crystal & symmetry & case & method & calculated band gap [eV] \\
\hline
In2C3N6 & C2/m & -1.5% strain applied along the [100] axis & HSE06 & 2.6 \\
Ag2BeGeTe4 & Ama2 & keeping the BeAg2SnTe4 lattice & HSE06 & 0.3 \\